First-principles data

H on the O site (H_O) in monoclinic HfO2 (crystallographic site 4e, x/a = 0.43, y/b = 0.17, z/c = 0.66) was studied in r²SCAN with HSE06 band edges, where its unpaired-spin count for q = +1 equals 0.00, its unpaired-spin count for q = 0 equals 1 and its unpaired-spin count for q = -1 equals 0.00. Within r²SCAN+SOC, Lu2WO6 in P2_12_12_1 is found to have a valence-band spin splitting Δv of 0.00 meV, a valence-band linear Rashba/Dresselhaus spin-splitting coefficient of 0.06 eV Å and a CB spin splitting of 57 meV. Sc4ZrSb5 in Immm was studied in r²SCAN+rVV10, where its real permittivity ε′ at 633 nm equals 9.5 and its imaginary relative permittivity (2nk) at 633 nm equals 15. Within r²SCAN+U, KLi2UCl6 in C2/c is found to have an E_form of -2.14 eV atom⁻¹. Within r2SCAN, Ta2Ir3Co3 in P-6m2 is found to have a V/N of 13.5 Å³/atom. Within r²SCAN+rVV10 with HSE06 band edges, an orthorhombic YAlO3(100)/cubic InP(110) heterostructure is found to have a valence band offset (YAlO3 relative to InP) of -2.91 eV and a conduction band offset (YAlO3 relative to InP) of 3.06 eV. Hg3Zn2SeTe4 in R3m was studied in PET-OMAD-S (machine-learned potential), where its Hill shear modulus equals 14.78 GPa, its E_VRH equals 39.92 GPa, its elastic stiffness coefficient c11 equals 65.16 GPa, its elastic stiffness coefficient c12 equals 32.69 GPa, its elastic stiffness coefficient c13 equals 31.66 GPa and its elastic stiffness coefficient c33 equals 80.51 GPa. Within HSE06, MgSc3Mn2 in P4/mmm (same cell size and shape as MgSc3Ru2) (remark: doubtful) is found to have a lowest optical phonon frequency at Γ (imaginary shown as negative) of 108.4 1/cm. Within r2SCAN, MgInGe in P-62m is found to have a reflectance at a wavelength of 450 nm of 73 %, a reflectance at a wavelength of 550 nm of 72 %, a reflectance at a wavelength of 633 nm of 71 % and a reflectance at a wavelength of 650 nm of 72 %. LaScMgSn2 in I-4m2 was studied in r2SCAN (remark: metallic, and in good metals electrons carry most of the heat), where its Pugh's ratio B/G equals 1.78, its longitudinal sound velocity equals 4.39 km/s, its transverse sound velocity equals 2.49 km/s, its mean sound velocity vm equals 2.77 km/s, its Debye temperature θD equals 274 K and its theoretical minimum κL equals 0.58 W/mK. Within r2SCAN, LaPtSbO6 in P312 (T = 300 K) is found to have a 50% quantile of the κL-weighted phonon frequency distribution of 66 1/cm and a 90% quantile of the κL-weighted phonon frequency distribution of 164 1/cm. Within r²SCAN+rVV10, La2AuGaTe5 in Cmc2_1 is found to have a density of states effective mass for electrons of 0.20 m_e, a 300 K effective density of conduction-band states NC of 2.3e+18 cm^-3, an energy separation between the two lowest conduction bands of 0.72 eV, a hole effective mass mh* of 0.66 m_e, a mh* (DOS) of 1.1 m_e and a valence band effective density of states Nv at 300 K of 3e+19 cm^-3. CaBiO2Cl in Cmcm was studied in r²SCAN+rVV10, where its V/N equals 18.2 Å³/atom. Mg2Ru5AlB2 in P4/mbm was studied in r2SCAN, where its Drude plasma frequency equals 4.77 eV, its root-mean-square Fermi velocity equals 4.05 ×10⁵ m/s, its λ × ρ0 equals 10.4 ×10⁻¹⁶ Ω m², its lowest Drude plasma frequency equals 3.34 eV, its largest principal value of ωp equals 6.78 eV and its ρλ product along the best axis equals 5.31 ×10⁻¹⁶ Ω m². Within r2SCAN, Mn2FeSi in Pmmm is found to have an ε2^inter(3 eV) of 15 and an ε2^inter(5 eV) of 8.9. Within r²SCAN+U, CsMnGa2(PO4)3·2H2O in C2/c is found to have a computed aV (lowest direct gap) of -1.47 eV, a volume dependence of the magnetic moment, ∂ln m/∂ln V of 0.00 and a bulk modulus −V(∂P/∂V) of 76.6 GPa.